Calculated properties

With r²SCAN, we obtain for NaHf2Al7Si [P4/nmm, No. 129] an area-averaged γ of the equilibrium crystal shape (ECS) of 0.59 J/m², a Wulff area fraction of the main facet family of 71 %, an equilibrium morphology flatness of 4.73, an elongation of the equilibrium morphology of 1, an equilibrium crystal shape (ECS) sphericity Ψ of 0.63 and a nanoparticle formation energy (size 5 nm) of -0.230 eV atom⁻¹.

With r²SCAN, we obtain for RbBa4Nb13O22 [I4mm, No. 107] an area-averaged γ of the equilibrium crystal shape (ECS) of 0.59 J/m², a Wulff area fraction of the main facet family of 69 %, an equilibrium morphology flatness of 4.46, an elongation of the equilibrium morphology of 1, an equilibrium crystal shape (ECS) sphericity Ψ of 0.62 and a nanoparticle formation energy (size 5 nm) of -2.589 eV atom⁻¹.